Calculated properties

a-Ge0.32Se0.68 was studied in r2SCAN+rVV10 (remark: a learned potential made the glass), where its vibrational specific heat (harmonic, T = 100 K) equals 0.215 J g⁻¹ K⁻¹, its vibrational specific heat (harmonic, T = 150 K) equals 0.261 J g⁻¹ K⁻¹, its vibrational specific heat (harmonic, T = 200 K) equals 0.284 J g⁻¹ K⁻¹, its vibrational specific heat (harmonic, T = 250 K) equals 0.297 J g⁻¹ K⁻¹, its vibrational specific heat (harmonic, T = 300 K) equals 0.305 J g⁻¹ K⁻¹ and its vibrational specific heat (harmonic, T = 400 K) equals 0.313 J g⁻¹ K⁻¹.

Within r²SCAN, amorphous Co0.34Fe0.23Ta0.18P0.25 alloy (remark: a learned potential made the glass) is found to have a vibrational specific heat (harmonic, T = 500 K) of 0.327 J g⁻¹ K⁻¹ and a vibrational specific heat (harmonic, T = 600 K) of 0.331 J g⁻¹ K⁻¹.

Within r2SCAN+rVV10, amorphous Y39Hf31Zr30 oxynitride with 29% N (remark: a learned potential made the glass) is found to have a vibrational specific heat (harmonic, T = 500 K) of 0.410 J g⁻¹ K⁻¹ and a vibrational specific heat (harmonic, T = 600 K) of 0.422 J g⁻¹ K⁻¹.

Within r2SCAN+rVV10, amorphous Sb16Sn9Se75 (remark: a learned potential made the glass) is found to have a vibrational specific heat (harmonic, T = 500 K) of 0.275 J g⁻¹ K⁻¹ and a vibrational specific heat (harmonic, T = 600 K) of 0.276 J g⁻¹ K⁻¹.